r2SCAN predicts that molybdenum nickel silicide (MoNi2Si3) [Pmc2_1] has a real relative permittivity (n² − k²) at 633 nm of 10 and an imaginary permittivity ε″ at 633 nm of 17.
r2SCAN predicts that intermetallic Sc2Cu [Pnma] has a real relative permittivity (n² − k²) at 633 nm of -1.5 and an imaginary permittivity ε″ at 633 nm of 16.
r2SCAN predicts that intermetallic CaYPdCu [Amm2] has a real relative permittivity (n² − k²) at 633 nm of -5.8 and an imaginary permittivity ε″ at 633 nm of 13.
r2SCAN predicts that hafnium rhodium germanide (Hf2Rh5Ge) [Pbam] has a real relative permittivity (n² − k²) at 633 nm of 15 and an imaginary permittivity ε″ at 633 nm of 26.
r2SCAN predicts that intermetallic Mg4Ag5Ga2 [P2/m] has a real relative permittivity (n² − k²) at 633 nm of -19 and an imaginary permittivity ε″ at 633 nm of 25.
r2SCAN predicts that Rh2InSi2 [I4/mmm] has a real relative permittivity (n² − k²) at 633 nm of 4.0 and an imaginary permittivity ε″ at 633 nm of 11.
r2SCAN gives zirconium titanium silver nitride (ZrTi2AgN) [P4/mmm] a real relative permittivity (n² − k²) at 633 nm of 1.1 and an imaginary permittivity ε″ at 633 nm of 20.
r2SCAN+rVV10 gives barium gold nitride (Ba3AuN) [P2_1/m] a real relative permittivity (n² − k²) at 633 nm of 1.8 and an imaginary permittivity ε″ at 633 nm of 7.1.
r2SCAN gives intermetallic Ni2AuGa [P4/mmm] a real relative permittivity (n² − k²) at 633 nm of -8.0 and an imaginary permittivity ε″ at 633 nm of 21.
r2SCAN predicts that lanthanum nickel rhodium silicide (La3Ni2Rh2Si4) [Immm] has a real relative permittivity (n² − k²) at 633 nm of -0.40 and an imaginary permittivity ε″ at 633 nm of 14.
r2SCAN predicts that intermetallic ZnIn2Ga [P4/mmm] has a real relative permittivity (n² − k²) at 633 nm of -48 and an imaginary permittivity ε″ at 633 nm of 15.
r2SCAN predicts that strontium palladium silicide (Sr2Pd3Si5) [Ibam] has a real relative permittivity (n² − k²) at 633 nm of -4.8 and an imaginary permittivity ε″ at 633 nm of 13.